Calculated properties

| compound | symmetry | method | reaction energy for F2 evolution [eV per molecule] | mass loss as F2 in the first decomposition step [%] |
|---|---|---|---|---|
| triclinic Pb(AsF6)F | No. 2 | r2SCAN+rVV10 | 5.45 | 9.2 |